Computed values

CaY₄Si₃O₁₃ (P-6) / r2SCAN / total spin moment 0.00 μB per formula unit
W5Si3-type Cr₅Si₃ / AM05 / net magnetic moment 0.00 μB per formula unit
NaAl(SO4)2 (C2/m) / r2SCAN+rVV10 / net magnetic moment 0.00 μB per formula unit
Li₁₂ZnFe₃(HPO₄)₄(PO₄)₄ (P-1) / r2SCAN+U (remark: the magnetic order is undecided) / magnetic moment 4.00 μB per formula unit